DFT results

Crystal & Space group & Theory & Elastic stiffness coefficient c33 [GPa] & Elastic stiffness coefficient c44 [GPa] & Maximum zone-centre vibrational frequency of the computational cell [cm^-1] & Formation energy referenced to the P-6m2 phases of SrGaSi and BaGaSi [meV per atom] & Voigt-Reuss-Hill Poisson ratio ν_VRH & Aggregate compressional wave velocity V_P [km s⁻¹] \\
\hline
Ba3SrGa4Si4 & P-6m2, #187 & DFT (PBEsol) & 85.06 & 40.90 & 355.6 & 4.958 & 0.195 & 4.777 \\